Calculated properties

amorphous B:H (41 at.% H, density 1.820 g/cm³) by r2SCAN+rVV10 (remark: a learned potential made the glass) -> Young's modulus of elasticity 163.471 GPa, average coordination number 6.222, average distance between bonded atoms 1.762 Å, formation energy E_f 0.068 eV atom⁻¹, p 13.195 GPa
intermetallic RuCo3Rh in R3m, #160 by r²SCAN -> near-Fermi-level density of states (DOS, window half-width ≈ 0.2 eV) 0.960 states/eV per atom, degree of spin polarisation around EF -31.93 %, maximum spin magnetic moment on a single atom 1.943 Bohr magnetons
strontium tungsten nitride (SrWN3) in P1, #1, holes by r2SCAN + SOC (remark: The undoped crystal's own electrons and holes change the coefficient by 10 μV/K or more up to 10¹⁸ per cm³ at 900 K, and the second set's often at heavier doping and lower temperature too. Those values hang on the gap, and on giving electrons and holes the same relaxation time. r2SCAN usually makes a gap too narrow. HSE06 gives these bands a gap of 1.92 eV) -> Seebeck coefficient S at T = 900 K and doping concentration 1e+18 cm⁻³ 595 uV/K, Seebeck coefficient S at T = 900 K and doping concentration 1e+19 cm⁻³ 577 uV/K, Seebeck coefficient S at T = 900 K and doping concentration 1e+20 cm⁻³ 381 uV/K, Seebeck coefficient S at T = 900 K and doping concentration 1e+21 cm⁻³ 182 uV/K
NaFeNbS3 in P21/m by r²SCAN -> ΔE_hull 29 meV per atom, cohesive energy of the solid 4.62 eV atom⁻¹, calculated density 3.99 g/cc
B5AlP4As2 in P3m1, #156 by PBEsol -> formation energy -0.11 eV atom⁻¹
barium antimonide (BaSb) in P-6m2, #187 by SCAN (remark: doubtful: it includes the strain energy of another functional's geometry) -> formation energy -1.13 eV atom⁻¹
intermetallic Ni5Pt2Cu2 in C2/m, #12 by r²SCAN -> μ_0M_s 0.47 T, Fermi-level spin polarization -71 %
MgCdSn2P4 in I-4, at 300 K by r2SCAN+rVV10 -> κL,a 14 W/mK, κ_lat (b axis) 14 W/mK, κ_lat (c axis) 14 W/mK
intermetallic ZrPd2Pt in P4/mmm, #123 by r²SCAN -> DOS at the Fermi level (SOC included) 0.18 per eV per atom
SiO2 (silica) in P2_12_12_1, #19, +1% (001) biaxial strain by MACE-MPA-0 (machine-learned potential) -> ΔE vs. the undeformed cell 0.508 meV per atom, avg. in-plane stress (+ = tension) 0.512 GPa
6R-tantalum disulfide in R3m, #160, Bi replacing S (site 4 of 4), site fraction 1/16 by r2SCAN+D3(BJ) -> near-Fermi-level density of states (DOS, window half-width ≈ 0.4 eV) 0.481 states/eV per atom
intermetallic LaScHfIr2 in I-4m2, #119 by r²SCAN -> Drude plasma frequency 2.65 eV, rms Fermi velocity ⟨v_F²⟩^(1/2) 2.90 ×10⁵ m/s, bulk resistivity × electron mean free path 21.9 ×10⁻¹⁶ Ω m², lowest plasma frequency ωp 2.31 eV, Drude plasma energy (maximum over directions) 2.81 eV, product of bulk resistivity and mean free path (ρ0λ) along the optimal axis 19.5 ×10⁻¹⁶ Ω m²